Compound, Space group, System, expt., Method, Remark, Result
BrClLu₂S₂, #25, -, -, r2SCAN+rVV10, -, dNN(Lu–Cl) 2.60 angstrom; dNN(Lu–S) 2.65 angstrom; dNN(Lu–Br) 2.74 angstrom
amorphous Si-Ti-Ca-B-O (cation ratio Si:Ti:Ca:B = 56:21:13:10), -, -, -, r2SCAN+rVV10, a learned potential made the glass; this method failed its lab check; its conductivities tend to be low, Allen–Feldman thermal conductivity κAF at T = 600 K 0.951 W m-1 K-1
GaLaMgY, #216, -, -, r²SCAN, -, formation enthalpy -0.37 eV/atom
Ge₂NbO₁₄Sc₃Sr₃, #150, -, -, GGA-PBEsol, doubtful, average electron effective mass 4.70 m0
AuGaO₂, #166, "(011̄2) face, outermost layer O, subsurface AuGa, from the bulk band edges", -, HSE, -, surface ionization energy 5.40 eV
CaHPZn, #166, "(112̄0) face, film thickness 9.9 Å", -, r²SCAN, -, surface ionization energy 4.17 eV
Li3ReO4, I-42m, -, -, HSEsol+SOC, -, theoretical energy band gap 2.03 eV
BiCl₆Sc, #163, -, -, r²SCAN, -, formation enthalpy -1.80 eV/atom
GePtZn₂, #194, -, -, r²SCAN, -, formation enthalpy -0.27 eV/atom
Hf₂Pt₂Zr, #127, -, -, r²SCAN, -, EFG Vzz (Zr) 9.26 ×10²¹ V/m²; asymmetry parameter of the electric field gradient at Zr 0.00
Ag₇Ni, #12, -, -, SevenNet-0 (machine-learned potential), -, V/N 17.1 A^3/atom
C₃Co₂La₃, #8, -, -, r²SCAN, -, maximum local moment m_max 1.22 μB; volume magnetization μ0M 0.00 T; magnitude of the spin polarization at the Fermi level 0.00 %; magnetic energy difference ΔE = E_other − EFM (lowest-energy other order) -77 meV per magnetic atom
Bi4V2O11, P-1, Si on V's site, -, r2SCAN with HSE06 band edges, further charges may be stable, unpaired-electron count n_unp at a net charge of 0 1; unpaired-electron count n_unp at a net charge of -1 0.00
Cu₄MoO₁₆W₃, #1, -, -, r²SCAN, -, average electron effective mass 9.80 m0
AgCuHgS₄Si, #7, -, -, r2SCAN+rVV10, -, V/N 20.4 A^3/atom
In₄SSe₃, #186, conduction electrons, -, HSE06 + SOC, -, 300 K Seebeck coefficient when doped to 1e+18 carriers per cubic centimeter -255 uV/K; 300 K Seebeck coefficient when doped to 1e+19 carriers per cubic centimeter -97 uV/K; 300 K Seebeck coefficient when doped to 1e+20 carriers per cubic centimeter -22 uV/K
manganese(IV) fluoride, #14, -, -, r2SCAN+U+rVV10, -, elastic modulus c11 37.3 GPa; elastic modulus c12 10.5 GPa; elastic modulus c13 16.3 GPa; elastic modulus c22 47.9 GPa; elastic modulus c23 21.8 GPa; elastic modulus c33 96.9 GPa
Ga₂InSeTe₂, #8, "2D form, 1 ML", -, PET-MAD-S 1.6+D3(BJ) (machine-learned potential), -, formation enthalpy -0.43 eV/atom
orpiment (As2S3), P21/c, -, "formation enthalpy -85.8 kJ/mol (α, orpiment, 298.15 K)", vdW-DF3-opt2, -, formation enthalpy -0.16 eV/atom
calcium magnesium dioxide, #62, conduction electrons, -, HSE06 + SOC, -, maximum PF/τ at 300 K 2.7 ×10¹⁰ W/(m K² s); maximum PF/τ at 900 K 15 ×10¹⁰ W/(m K² s)
OSc₂Zr, #194, "(101̄1) face, outermost layer half a plane of O, subsurface Zr", -, r²SCAN, -, surface energy σ 1.41 J m⁻²
VIr4Ni3, I4/mmm, -, -, BLYP, doubtful: it includes the strain energy of another functional's geometry, formation enthalpy -0.13 eV/atom
lanthanum sulfofluoride, #194, -, -, r²SCAN, -, rms atomic displacement of lanthanum per Cartesian direction at 298 K 0.078 angstrom; rms atomic displacement of sulfur per Cartesian direction at 298 K 0.093 angstrom; rms atomic displacement of fluorine per Cartesian direction at 298 K 0.102 angstrom
Au₂CaMg₄, #136, "(001) face, film thickness 11.1 Å", -, r2SCAN+SOC, -, electron work function 3.66 eV
B₃MoV, #38, superlattice with 1/1 periodicity, -, SOGGA, -, DOS near EF (about ±0.4 eV) 0.384 states/eV per atom
LaPt₂Sr, #11, -, -, r²SCAN, -, density of states at the Fermi energy including spin-orbit interaction 0.52 per eV per atom
AgCuGaInTe₄, #82, -, -, r2SCAN+rVV10, -, hole eff. mass (ab plane) 0.49 m0; mh* (∥ c) 0.42 m0
Sc4GaS2, Cmcm, -, -, r²SCAN, -, incompressibility 91 GPa
La₆OP₃S₂, #12, -, -, r2SCAN+rVV10, -, plasma frequency 3.64 eV; rms band velocity at the Fermi level 6.09 ×10⁵ m/s; electrical resistivity times electron MFP 23.7 ×10⁻¹⁶ Ω m²; minimum plasma frequency 3.32 eV; maximum plasma energy ħω_p 3.96 eV; resistivity–mean free path product along the best axis 20.8 ×10⁻¹⁶ Ω m²
O₂Ti₃VZr₂, #44, uniaxial [010] strain of -1.2%, -, r²SCAN, -, minimum optical phonon frequency ω_min at the Γ point (imaginary modes negative) 145.6 cm^-1
Ag₃P₆Si₃Sn₂, #217, p-type carriers, -, HSE06 + SOC, -, 900 K Seebeck coefficient when doped to 1e+18 carriers per cubic centimeter 4 uV/K; 900 K Seebeck coefficient when doped to 1e+19 carriers per cubic centimeter 100 uV/K; 900 K Seebeck coefficient when doped to 1e+20 carriers per cubic centimeter 276 uV/K; 900 K Seebeck coefficient when doped to 1e+21 carriers per cubic centimeter 85 uV/K
BaIrNiSr, #160, -, -, r2SCAN+rVV10, -, elastic modulus c11 89.8 GPa; elastic modulus c12 38.0 GPa; elastic modulus c13 5.7 GPa; elastic modulus c33 25.1 GPa; elastic modulus c44 1.4 GPa; elastic modulus c14 0.7 GPa